CsPdO6I (P312, no. 149) by HSE06+BSE => lowest bright exciton energy 2.257 eV